V2ZnC MAX phase by r²SCAN => density 6.31 g/cm³, energy above competing phases 6 meV/atom, cohesive energy 5.04 eV/atom, states at Fermi level 0.42 per eV per atom
monoclinic ordered Hf0.5Zr0.5Se0.5S2.5 (Pm) by r2SCAN+rVV10 => density 4.96 g/cm³, energy above competing phases 10 meV/atom, cohesive energy 5.23 eV/atom
Mg5Be7As8 (P3m1) by r2SCAN+rVV10 => density 3.96 g/cm³, cohesive energy 3.49 eV/atom
cubic Cu6MoO8 (Pm-3) by r²SCAN => density 6.27 g/cm³, energy above competing phases 141 meV/atom, cohesive energy 4.38 eV/atom